hybrid DFT (HSE06) predicts that the C-S pair (C_O–S_O) in alpha-quartz silicon dioxide (remark: C_O–S_O(-2) has rearranged away from the named sites) has a binding energy of the complex (positive if bound) for C_O′′ + S_O× ⇌ (C_O-S_O)′′ of 1.49 eV.

DFT (r2SCAN) gives the Mg-Sr pair (Mg_Hf–Sr_Hf) in o-hafnia (space group Pca21) a binding energy of the complex (positive if bound) for Mg_Hf′′ + Sr_Hf′′ ⇌ (Mg_Hf-Sr_Hf)′′′′ of -0.55 eV.

DFT (r2SCAN) predicts that C on Al's site next to N on O's site in alpha-Al2O3 (space group R-3c) has a binding energy of the complex (positive if bound) for C_Al• + N_O′ ⇌ (C_Al-N_O)× of 3.08 eV and a binding energy of the complex (positive if bound) for C_Al′ + N_O′ ⇌ (C_Al-N_O)′′ of 2.17 eV.

hybrid DFT (HSE06) predicts that the Ga-vacancy pair (Ga_Hf–V_O) in ordered Hf0.5Zr0.5O2 (space group Pc) (an ordered alloy) has a binding energy of the complex (positive if bound) for Ga_Hf× + V_O•• ⇌ (Ga_Hf-V_O)•• of 0.78 eV, a binding energy of the complex (positive if bound) for Ga_Hf′ + V_O•• ⇌ (Ga_Hf-V_O)• of 1.13 eV, a binding energy of the complex (positive if bound) for Ga_Hf′ + V_O× ⇌ (Ga_Hf-V_O)′ of 1.27 eV, a binding energy of the complex (positive if bound) for Ga_Hf′ + V_O′ ⇌ (Ga_Hf-V_O)′′ of 1.27 eV and a binding energy of the complex (positive if bound) for Ga_Hf′ + V_O′′ ⇌ (Ga_Hf-V_O)′′′ of 1.38 eV.